Task: estimate the Meep, on r2SCAN result for Zr4Co2In5 [P2/m, #10].
Answer: wire-grid extinction ratio at 365 nm 35.7 dB and wire-grid transmittance at 365 nm 65 %

Task: estimate the BEEF-vdW result for LaCuGa2Al [Imm2, #44].
Answer: volume 19.7 Å³/atom

Q: What does r2SCAN with HSE06 band edges give for the aluminum self-interstitial in Ca2Al2O5 (C2A) [Fmmm, #69] (in the growth that favours it most) (remark: further charges may be stable)?
A: The formation energy with Fermi level at valence band top (charge +3) is -8.11 eV and the formation energy with Fermi level at valence band top (charge +1) is 0.59 eV.

Q: What does DFT-r2SCAN give for Np3PN6 [Cmc2_1, #36]?
A: The effective density of valence states at 300 K is 1.9e+20 per cm³, the distance to the next valence band of its spin is 0.03 eV and the distance to the valence top of the other spin is 1.05 eV.

Task: estimate the r2SCAN+rVV10 result for Bi2Te3 (dibismuth tritelluride) [C2/m, #12].
Answer: band centre from the valence band top (filled shells, Te 5p) -2.37 eV

Q: What does DFT-r2SCAN give for the CaBe2Ge2-type HoIr2Si2 (001) surface (top layer Si, then 2 Ir)?
A: The work function is 5.06 eV.

Q: What does DFT-r2SCAN give for YZn2Al [Cmcm, #63]?
A: The interband ε2 (0.5 eV) is 67, the interband ε2 (0.75 eV) is 48, the interband ε2 (1 eV) is 36, the interband ε2 (1.25 eV) is 25, the interband ε2 (1.5 eV) is 19 and the interband ε2 (2 eV) is 9.8.

Task: estimate the HSE06+BSE result for BeHF [I2_12_12_1, #24] (-2% biaxial strain in the (100) plane).
Answer: binding energy of the lowest direct exciton 1.673 eV, energy of the lowest bright exciton 6.380 eV and refractive index at 589 nm with excitons 1.574

Task: estimate the EAM (force field) result for TaPt2Ni [I4/mmm, #139] (remark: doubtful: it relaxed to a cell whose proportions differ from the given one's by over 8%).
Answer: lowest optical phonon at the zone centre (negative if imaginary) 95.07 cm⁻¹

Task: estimate the SCAN result for Li3N (trilithium nitride) [Pm-3m, #221] (remark: doubtful: it includes the strain energy of another functional's geometry).
Answer: energy of formation -0.43 eV/atom
When Li3N (P6/mmm) is measured, the formation enthalpy is -0.4265 eV/atom (298 K).

Task: estimate the DFT-r2SCAN result for Ag2Au6Sn [C2/m, #12].
Answer: absorption of a small sphere in water (400 to 700 nm) 23 μm²/μm³ and absorption of a small sphere in water (700 to 1350 nm) 2.5 μm²/μm³

Task: estimate the DFT-r2SCAN result for Sc4Ti2C3S3 [C2/c, #15].
Answer: field gradient Vzz (Ti) 2.18 ×10²¹ V/m², field gradient's asymmetry (Ti) 0.51, quadrupole coupling size (Ti) 13.0 MHz and highest NQR line (Ti) 2.72 MHz